Simulation summary

Crystal & Space group & Method & Remark & Result \\
\hline
Ni4Rh & I4/m & r²SCAN & - & stiffness coefficient c11 341 GPa; stiffness coefficient c12 152 GPa; stiffness coefficient c13 183 GPa; stiffness coefficient c33 309 GPa; stiffness coefficient c44 141 GPa; stiffness coefficient c66 113 GPa \\
Y2Ir2ZnAl & Ibam, No. 72 & r²SCAN & - & stiffness coefficient c44 49.7 GPa; stiffness coefficient c55 33.3 GPa; stiffness coefficient c66 48.8 GPa \\
La8Bi4AsTe3 & R-3m & r2SCAN+rVV10 & - & stiffness coefficient c11 99.3 GPa; stiffness coefficient c12 30.2 GPa; stiffness coefficient c13 45.3 GPa; stiffness coefficient c33 82.4 GPa; stiffness coefficient c44 49.8 GPa; stiffness coefficient c14 -21.4 GPa \\
YSc2MgCu4 & R-3m, No. 166 & r²SCAN & - & stiffness coefficient c11 146 GPa; stiffness coefficient c12 53.2 GPa; stiffness coefficient c13 58.5 GPa; stiffness coefficient c33 85.9 GPa; stiffness coefficient c44 35.3 GPa; stiffness coefficient c14 -5.6 GPa \\
CuMgGe2O6 & C2/c & r²SCAN & - & stiffness coefficient c11 201 GPa; stiffness coefficient c12 71.8 GPa; stiffness coefficient c13 59.5 GPa; stiffness coefficient c22 171 GPa; stiffness coefficient c23 94.1 GPa; stiffness coefficient c33 257 GPa \\
Hf4N3 & C2/m, No. 12 & r²SCAN & - & stiffness coefficient c44 160 GPa; stiffness coefficient c55 133 GPa; stiffness coefficient c66 130 GPa; stiffness coefficient c15 2.6 GPa; stiffness coefficient c25 12.3 GPa; stiffness coefficient c35 -5.3 GPa \\
CuZn3O(PO4)2 & C2/m, No. 12 & r²SCAN & elastically unstable & stiffness coefficient c44 2.4 GPa; stiffness coefficient c55 39.9 GPa; stiffness coefficient c66 -18.3 GPa; stiffness coefficient c15 3.9 GPa; stiffness coefficient c25 -1.9 GPa; stiffness coefficient c35 -3.6 GPa \\
Ga2V2O7 & C2/c & r2SCAN+U & - & stiffness coefficient c11 153 GPa; stiffness coefficient c12 101 GPa; stiffness coefficient c13 89.6 GPa; stiffness coefficient c22 225 GPa; stiffness coefficient c23 116 GPa; stiffness coefficient c33 250 GPa \\
C11H9F2NO2 & P-1, No. 2 & r2SCAN+rVV10 & - & stiffness coefficient c11 16.7 GPa; stiffness coefficient c12 9.8 GPa; stiffness coefficient c13 9.8 GPa; stiffness coefficient c22 17.5 GPa; stiffness coefficient c23 9.5 GPa; stiffness coefficient c33 38.2 GPa \\
Bi3CrO7 & C222_1, No. 20 & r2SCAN+U & - & stiffness coefficient c11 208 GPa; stiffness coefficient c12 83.6 GPa; stiffness coefficient c13 93.3 GPa; stiffness coefficient c22 215 GPa; stiffness coefficient c23 101 GPa; stiffness coefficient c33 268 GPa \\
CuCrHfS4 & Imma, No. 74 & r²SCAN & - & stiffness coefficient c11 166 GPa; stiffness coefficient c12 52.3 GPa; stiffness coefficient c13 64.4 GPa; stiffness coefficient c22 152 GPa; stiffness coefficient c23 71.2 GPa; stiffness coefficient c33 131 GPa \\
gamma-MnO(OH) & P21/c & r2SCAN+U & - & stiffness coefficient c46 -12.4 GPa \\
Ag2Te2Se & C2/m, No. 12 & r2SCAN+rVV10 & - & stiffness coefficient c46 -1.7 GPa \\
Y4Ir3Ge & Pmm2, No. 25 & r²SCAN & - & stiffness coefficient c44 53.8 GPa; stiffness coefficient c55 39.7 GPa; stiffness coefficient c66 49.7 GPa \\
MgPd2As & Pnma & r²SCAN & - & stiffness coefficient c11 134 GPa; stiffness coefficient c12 91.9 GPa; stiffness coefficient c13 90.9 GPa; stiffness coefficient c22 226 GPa; stiffness coefficient c23 97.4 GPa; stiffness coefficient c33 146 GPa \\
AlSbSe4 & C2/m, No. 12 & r2SCAN+rVV10 & - & stiffness coefficient c11 23.7 GPa; stiffness coefficient c12 16.9 GPa; stiffness coefficient c13 24.4 GPa; stiffness coefficient c22 105 GPa; stiffness coefficient c23 31.3 GPa; stiffness coefficient c33 109 GPa \\
TlAuBr3 & Cmc21 & r2SCAN+rVV10 & elastically unstable & stiffness coefficient c44 10.5 GPa; stiffness coefficient c55 9.8 GPa; stiffness coefficient c66 -1.5 GPa \\
Sr2Pt6BP & R-3m, No. 166 & r²SCAN & - & stiffness coefficient c11 170 GPa; stiffness coefficient c12 106 GPa; stiffness coefficient c13 144 GPa; stiffness coefficient c33 193 GPa; stiffness coefficient c44 52.5 GPa; stiffness coefficient c14 -18.0 GPa \\
USb & R-3m, No. 166 & r2SCAN+rVV10 & - & stiffness coefficient c11 99.1 GPa; stiffness coefficient c12 24.3 GPa; stiffness coefficient c13 55.9 GPa; stiffness coefficient c33 109 GPa; stiffness coefficient c44 58.7 GPa; stiffness coefficient c14 -28.2 GPa \\
La2Rh4Ge3P & P-4m2, No. 115 & r²SCAN & - & stiffness coefficient c11 221 GPa; stiffness coefficient c12 97.8 GPa; stiffness coefficient c13 109 GPa; stiffness coefficient c33 203 GPa; stiffness coefficient c44 63.4 GPa; stiffness coefficient c66 46.8 GPa \\
Zr2Zn2GaAl & P-6m2, No. 187 & r²SCAN & - & stiffness coefficient c11 236 GPa; stiffness coefficient c12 56.3 GPa; stiffness coefficient c13 78.1 GPa; stiffness coefficient c33 175 GPa; stiffness coefficient c44 104 GPa \\
Ni2In2Ga & Immm, No. 71 & r²SCAN & - & stiffness coefficient c44 37.8 GPa; stiffness coefficient c55 46.4 GPa; stiffness coefficient c66 65.9 GPa \\
Ca5Ga4 & C2/m & r²SCAN & - & stiffness coefficient c11 51.6 GPa; stiffness coefficient c12 29.1 GPa; stiffness coefficient c13 23.4 GPa; stiffness coefficient c22 68.3 GPa; stiffness coefficient c23 22.9 GPa; stiffness coefficient c33 65.8 GPa \\
MnSO3·3H2O & P2_1/c, No. 14 & r2SCAN+U+rVV10 & - & stiffness coefficient c44 21.2 GPa; stiffness coefficient c55 20.4 GPa; stiffness coefficient c66 24.4 GPa; stiffness coefficient c15 -0.8 GPa; stiffness coefficient c25 0.9 GPa; stiffness coefficient c35 -3.4 GPa \\